Computed values

Th$_4$N$_2$As$_2$SO [C222] was studied in PBEsol, where its energy of formation equals -1.8 eV per atom.
Within r2SCAN, Y8CuAg2 [C2/m] is found to have a mean Bader basin volume (Y) of 22.9 Å³, a mean Bader basin volume (Cu) of 38.4 Å³ and a mean Bader basin volume (Ag) of 40.6 Å³.
Within r2SCAN+rVV10 with HSE06 band edges, a S self-interstitial (S$_{i}$) in RbNaS [P4/nmm] is found to have a zero phonon line (hole capture at charge -2) of 3.16 eV, a relaxation energy (hole capture at charge -2) of 1.49 eV, a mean phonon energy (hole capture at charge -2) of 10 meV, a lower bound on the Huang Rhys factor (hole capture at charge -2) of 142.2, a classical barrier to nonradiative capture (hole capture at charge -2) of 0.47 eV and an emission peak if radiative (hole capture at charge -2) of 1.67 eV.
Within r2SCAN+rVV10, P41212 SiO2(100) on Ibam Ba2ZnSb2(010), fit 2 is found to have a shortest distance across of 2.42 Å.
Within HSE06, MgZrCo$_2$ [Fm$\bar{3}$m] is found to have a calculated band gap of 0.0 eV.
Within MACE-MPA-0 (machine-learned potential), Ca$_2$Bi$_2$S$_7$ [Imma] is found to have a volume of 25 Å³ per atom.
Within r2SCAN, Sr$_7$Pd$_2$Ag$_2$ [Imm2] is found to have a colour CIELAB (L*) of 80, a colour CIELAB (a*) of 5, a colour CIELAB (b*) of 12 and a colour CIELAB (C*) of 13.
Mg2TaAlB8 [P6/mmm] was studied in HSE06, where its bulk modulus equals 196 GPa.
Within r2SCAN, ZrFe$_4$P$_2$ [P4$_2$/mnm] is found to have a states at the Fermi level of 0.55 per eV per atom.
Y$_3$Si$_7$ [Cmmm] was studied in PBEsol, where its energy of formation equals -0.5 eV per atom.
Within r2SCAN+rVV10, Fr$_2$Pd$_3$NpS$_6$ [Fmmm] is found to have a net moment of 0.0 μB per atom.
Within r2SCAN, VCrPt$_2$ [P4/mmm] (remark: doubtful) is found to have a net moment of 0.3 μB per atom.
Li$_2$Ca$_3$N$_6$ [Pmma] was studied in r2SCAN, where its elastic constant (C11) equals 132 GPa, its elastic constant (C12) equals 27.4 GPa, its elastic constant (C13) equals 27.6 GPa, its elastic constant (C22) equals 151 GPa, its elastic constant (C23) equals 58.4 GPa and its elastic constant (C33) equals 151 GPa.
LaY$_9$Sc$_2$ [P4/mmm] was studied in r2SCAN, where its volume equals 32 Å³ per atom.
Within r2SCAN, a neutral O vacancy in K4IrO5 [I4] is found to have a change of the net moment by a vacancy of 0.00 μB.
Within r2SCAN, RuSb [Pnma] is found to have a resistivity times mean free path along worst axis of 16.0 ×10⁻¹⁶ Ω m².
Sr3TaO6 [C2/m] was studied in r2SCAN, where its field gradient Vzz (Ta) equals 7.09 ×10²¹ V/m², its field gradient's asymmetry (Ta) equals 0.98, its quadrupole coupling size (Ta) equals 543 MHz and its highest NQR line (Ta) equals 105 MHz.
Within PET-OMat-S (machine-learned potential), Al5PBi2Sb2 [R3m] (+1.6% biaxial strain in the (0001) plane, other dimensions held) is found to have a lowest optical phonon at the zone centre (negative if imaginary) of 29.91 cm⁻¹.
Within HSE03, YTiVIr$_2$ [I$\bar{4}$m2] (at the lattice parameters of YTiNbIr$_2$) is found to have a calculated band gap of 0.0 eV.
CaMgZnF$_6$ [P$\bar{3}$1c] was studied in r2SCAN, where its isochoric specific heat at 298 K equals 0.781 J/(g K).
Within HSE06, C$_{22}$H$_{14}$Cl$_2$O [Pc] is found to have a calculated least direct gap of 3.05 eV and a calculated band gap with spin-orbit coupling of 2.65 eV.
Within r2SCAN, MoRu$_7$ [P$\bar{6}$m2] (T = 600 K) is found to have a median free path (heat carriers) of 17 nm, a median speed (heat carriers) of 2.6 km/s and a median lifetime (heat carriers) of 7.3 ps.
Ra2CaPuO6 [C2/m] was studied in r2SCAN, where its calculated band gap equals 0.8 eV.
Within r2SCAN+rVV10, BaSr$_3$Pd [Cmmm] is found to have a layer spacing in the crystal of 6.26 Å and a shortest contact between layers of 4.31 Å.